{"formula": "ordered TiTe0.5Se0.5", "sg": "P21/c", "xc": "r2SCAN meta-GGA", "mean Bader basin volume (Ti) [Å³]": 12.0, "mean Bader basin volume (Te) [Å³]": 31.6, "mean Bader basin volume (Se) [Å³]": 25.3}
{"formula": "ordered SrRuGe0.5Si0.5", "sg": "P4mm", "xc": "r2SCAN meta-GGA", "mean Bader basin volume (Sr) [Å³]": 22.9, "mean Bader basin volume (Ru) [Å³]": 20.3, "mean Bader basin volume (Ge) [Å³]": 28.2, "mean Bader basin volume (Si) [Å³]": 25.7}
{"formula": "Zn3SnF8", "sg": "Cm", "xc": "r2SCAN meta-GGA", "mean Bader basin volume (Zn) [Å³]": 9.9, "mean Bader basin volume (Sn) [Å³]": 25.0, "mean Bader basin volume (F) [Å³]": 15.7}
{"formula": "Mn2NbV3(PO4)6", "sg": "P1", "xc": "r2SCAN+U", "mean Bader basin volume (Mn) [Å³]": 11.8, "mean Bader basin volume (Nb) [Å³]": 8.9, "mean Bader basin volume (V) [Å³]": 7.9, "mean Bader basin volume (P) [Å³]": 2.8, "mean Bader basin volume (O) [Å³]": 15.5}